First-principles data

Formula, Symmetry, System, measured, Method, Remark, Highest optical phonon frequency at Γ [1/cm]
Al₃Co₄Si, "P4/mmm, no. 123", -, -, MACE-MPA-0 (machine-learned potential), without LO-TO splitting, 396
Na₂ScCO₇P, "P2₁/m, no. 11", -, -, PBE0, without LO-TO splitting, 1686
ZrGe₃S₂Se₆, "Pm, no. 6", -, -, r2SCAN+D3(BJ), without LO-TO splitting, 335
InAgNi, "Imma, no. 74", -, -, GGA-PBEsol, without LO-TO splitting, 253
RhAg₂F₈, "C2/m, no. 12", -, -, PBEsol+U, without LO-TO splitting, 571
Sn₂Sb₂Se₅, "P3̄m1, no. 164", -, -, r2SCAN+rVV10, without LO-TO splitting, 193
gray arsenic, "R3̄m, no. 166", "+2% uniaxial deformation along [11̄00], cell otherwise fixed", "unstrained As (R-3m): highest zone-centre phonon 257 cm⁻¹ (A1g mode, crystalline arsenic, Raman)", PET-OMAD-S+D3(BJ) (machine-learned potential), doubtful: it relaxed to a cell whose proportions differ from the given one's by over 8%; without LO-TO splitting, 227
Cu₂RhTi, "P4/mmm, no. 123", -, -, SG4, without LO-TO splitting, 263
Mn2ZrF8·6H2O, C2/c, -, -, r2SCAN+U+rVV10, without LO-TO splitting, 3500
ordered Ge₀.₅Si₂.₅C, "P3m1, no. 156", -, -, LDA, without LO-TO splitting, 717
chalcopyrite copper aluminum ditelluride, -, -, -, r2SCAN+rVV10, without LO-TO splitting, 324
Zn₃B₇O₁₃Cl (zinc chloroborate), "R3c, no. 161", -, -, r²SCAN, without LO-TO splitting, 1389